benitoite-type BaTiSi3O9
functional: r²SCAN+rVV10
volume of the conventional unit cell: 372.4 Å³
number of formula units Z: 2
volume per atom: 13.30 Å³

Mg2CdZnTe4 (Pmm2)
functional: HSE
volume of the conventional unit cell: 263.2 Å³
number of formula units Z: 1

theta-Al2O3
functional: PET-MAD-S 1.6 (machine-learned potential)
volume of the conventional unit cell (Z = 4): 187.3 Å³

Zr3TiSe12 (Cm)
functional: r²SCAN+D3(BJ)
volume of the conventional unit cell: 747.9 Å³
number of formula units Z: 2